crystal, symmetry, method, result
La3MgAg2, P4/mmm, DFT (r2SCAN), N_5d(E_F) of La in states/(eV·La atom) 1.20; N_4f(E_F) of La in states/(eV·La atom) 0.10; N_4d(E_F) of Ag in states/(eV·Ag atom) 0.065
Sn3SeS2, C2/c, r2SCAN+rVV10, N_5s(E_F) of Sn in states/(eV·Sn atom) 0.001; N_5p(E_F) of Sn in states/(eV·Sn atom) 0.002; N_4p(E_F) of Se in states/(eV·Se atom) 0.001; N_3p(E_F) of S in states/(eV·S atom) 0.001
AlGa2Mg8, Immm, DFT (r2SCAN), N_4s(E_F) of Ga in states/(eV·Ga atom) 0.062; N_4p(E_F) of Ga in states/(eV·Ga atom) 0.49; N_3p(E_F) of Al in states/(eV·Al atom) 0.51
Ga4AuNi3Y2, P-4m2, DFT (r2SCAN), N_4d(E_F) of Y in states/(eV·Y atom) 0.74; N_3d(E_F) of Ni in states/(eV·Ni atom) 0.57; N_5d(E_F) of Au in states/(eV·Au atom) 0.15; N_4s(E_F) of Ga in states/(eV·Ga atom) 0.028; N_4p(E_F) of Ga in states/(eV·Ga atom) 0.43
Eu4RbF10, I4/mmm, DFT (r2SCAN), N_5d(E_F) of Eu in states/(eV·Eu atom) 0.013; N_4f(E_F) of Eu in states/(eV·Eu atom) 3.93; N_2p(E_F) of F in states/(eV·F atom) 0.028
Pt4Y3Si4, Immm, DFT (r2SCAN), N_4d(E_F) of Y in states/(eV·Y atom) 0.46; N_5d(E_F) of Pt in states/(eV·Pt atom) 0.20; N_3p(E_F) of Si in states/(eV·Si atom) 0.25
InY4N2S, P-6m2, DFT (r2SCAN), N_4d(E_F) of Y in states/(eV·Y atom) 0.66; N_5s(E_F) of In in states/(eV·In atom) 0.032; N_5p(E_F) of In in states/(eV·In atom) 0.39; N_2p(E_F) of N in states/(eV·N atom) 0.044; N_3p(E_F) of S in states/(eV·S atom) 0.049
Al4NiNd, Cmcm, DFT (r2SCAN), N_5d(E_F) of Nd in states/(eV·Nd atom) 0.51; N_3d(E_F) of Ni in states/(eV·Ni atom) 0.28; N_3p(E_F) of Al in states/(eV·Al atom) 0.22
Ca2Au3Ga2, C2/m, DFT (r2SCAN), N_3d(E_F) of Ca in states/(eV·Ca atom) 0.43; N_5d(E_F) of Au in states/(eV·Au atom) 0.097; N_4s(E_F) of Ga in states/(eV·Ga atom) 0.045; N_4p(E_F) of Ga in states/(eV·Ga atom) 0.68
Al4PuCe, F-43m, DFT (r2SCAN), N_5d(E_F) of Ce in states/(eV·Ce atom) 0.74; N_4f(E_F) of Ce in states/(eV·Ce atom) 0.81; N_6d(E_F) of Pu in states/(eV·Pu atom) 0.72; N_5f(E_F) of Pu in states/(eV·Pu atom) 0.73; N_3p(E_F) of Al in states/(eV·Al atom) 0.23
RhZr10Sb5, I422, DFT (r2SCAN), N_4d(E_F) of Zr in states/(eV·Zr atom) 0.83; N_4d(E_F) of Rh in states/(eV·Rh atom) 0.71; N_5s(E_F) of Sb in states/(eV·Sb atom) 0.010; N_5p(E_F) of Sb in states/(eV·Sb atom) 0.082
InTi3C, Cmcm, DFT (r2SCAN), N_3d(E_F) of Ti in states/(eV·Ti atom) 1.05; N_5s(E_F) of In in states/(eV·In atom) 0.023; N_5p(E_F) of In in states/(eV·In atom) 0.22; N_2p(E_F) of C in states/(eV·C atom) 0.055
In3Pd2, P-3m1, DFT (r2SCAN), N_4d(E_F) of Pd in states/(eV·Pd atom) 0.17; N_5s(E_F) of In in states/(eV·In atom) 0.056; N_5p(E_F) of In in states/(eV·In atom) 0.25
CrUC2, Pnma, DFT (r2SCAN), N_6d(E_F) of U in states/(eV·U atom) 0.11; N_5f(E_F) of U in states/(eV·U atom) 1.04; N_3d(E_F) of Cr in states/(eV·Cr atom) 0.42; N_2p(E_F) of C in states/(eV·C atom) 0.043
Ga2Rh5Ca2Si, P4/mbm, DFT (r2SCAN), N_3d(E_F) of Ca in states/(eV·Ca atom) 0.11; N_4d(E_F) of Rh in states/(eV·Rh atom) 0.31; N_4s(E_F) of Ga in states/(eV·Ga atom) 0.009; N_4p(E_F) of Ga in states/(eV·Ga atom) 0.14; N_3p(E_F) of Si in states/(eV·Si atom) 0.17
Ga6Mg, P4/nbm, DFT (r2SCAN), N_4s(E_F) of Ga in states/(eV·Ga atom) 0.061; N_4p(E_F) of Ga in states/(eV·Ga atom) 0.28